First-principles data

Calculations on yttrium-site hafnium in Sr3Y2Mo3O6N6 (Ia-3, #206) with the study of a defect in HSE06 (with r2SCAN's lattice and size correction) yield a Hf's donor level below the conduction-band bottom, by HSE06 of 0.53 eV and a defect's deepest level by HSE06, from the nearer band edge of 0.53 eV.